| compound | symmetry | theory | E$_f$ [eV atom⁻¹] |
|---|---|---|---|
| AuCuCs$_2$S$_2$ | No. 12 | DFT (r2SCAN) | -0.89 |
| Zn$_5$Bi$_2$Si$_4$F$_{36}$ | No. 147 | HSE06+D3 | -2.68 |
| Y$_2$Lu$_3$Tl$_5$O$_{10}$ | No. 12 | HSE06+D3 | -2.51 |
| RaLiCl$_3$ | No. 167 | DFT (PBEsol) | -2.29 |
| GdZrAu2Ga2 | P-6m2 | DFT (r2SCAN) | -0.77 |
| MnCo$_2$S$_6$ | No. 58 | DFT (PBE) | -0.44 |
| MoCrO$_4$ | No. 113 | r2SCAN+U | -2.16 |
| TaNa$_3$Se$_4$ | No. 217 | DFT (r2SCAN) | -1.16 |